| crystal | symmetry | method | result |
|---|---|---|---|
| NaLi2Sr8Cu2Si4Cl5 | R-3m | HSEsol | unit-cell volume (hexagonal axes, 66 atoms) 1677 Å³ |
| TaNb$_{2}$C | Cmmm | PET-OMat-S (machine-learned potential) | unit-cell volume 123.8 Å³; number of formula units Z 2 |
| CrCu3Te2Se2 | Cmm2 | MACE-MPA-0 (machine-learned potential) | conventional cell volume (Z = 2) 399.4 Å³; volume per atom 24.96 Å³ |
| strontium metavanadate (SrV$_{2}$O$_{6}$) | Pnma | r²SCAN | unit cell volume 449.3 Å³; number of atoms in the cell 36; volume per atom 12.48 Å³ |